{"formula": "GdCo3ZnB", "sg": "P6/mmm, hexagonal", "xc": "PBEsol", "average phonon-limited current spin polarization [%]": -69, "phonon-limited current spin polarization P, maximized over direction [%]": 75, "abs(mean current spin polarization), e–ph scattering only [%]": 69, "electron-phonon resistivity at 300 K along the direction of highest conductivity [μΩ-cm]": 8.81}